Simulation summary

* ZnSn2As2 (R-3m, #166): r2SCAN+rVV10 modulus of rigidity (G) 20 GPa, E-modulus 53 GPa
* LaPdAgAl2 (P4/nmm, #129): DFT (r2SCAN) modulus of rigidity (G) 28.9 GPa, E-modulus 78.2 GPa, Poisson ratio (ν) 0.35, mass per unit volume 6.56 g/cm³, hydrostatic bulk modulus 89.2 GPa, universal anisotropy index A^U 0.57
* Na3TiF6 (P21/c, #14): r2SCAN+U modulus of rigidity (G) 19 GPa, E-modulus 50 GPa
* K2MnNb6Cl18 (R-3, #148): r2SCAN+U modulus of rigidity (G) 17.5 GPa, E-modulus 43.8 GPa, Poisson ratio (ν) 0.25, mass per unit volume 3.54 g/cm³, hydrostatic bulk modulus 28.8 GPa, universal anisotropy index A^U 0.21
* Ba3MgGe2 (Ibam, #72): DFT (r2SCAN) modulus of rigidity (G) 15.4 GPa, E-modulus 38.4 GPa, Poisson ratio (ν) 0.25, mass per unit volume 4.57 g/cm³, hydrostatic bulk modulus 25.3 GPa, universal anisotropy index A^U 0.59
* Rh4SiAs3 (Pm, #6): DFT (r2SCAN) modulus of rigidity (G) 77.3 GPa, E-modulus 203 GPa, Poisson ratio (ν) 0.31, mass per unit volume 9.11 g/cm³, hydrostatic bulk modulus 180 GPa, universal anisotropy index A^U 0.25
* AgPt2Se4 (Fd-3m, #227): r2SCAN+rVV10 modulus of rigidity (G) 15 GPa, E-modulus 42 GPa
* V6MnIn (Pm-3, #200): DFT (r2SCAN) modulus of rigidity (G) 86.2 GPa, E-modulus 218 GPa, Poisson ratio (ν) 0.27, mass per unit volume 6.99 g/cm³, hydrostatic bulk modulus 156 GPa, universal anisotropy index A^U 0.16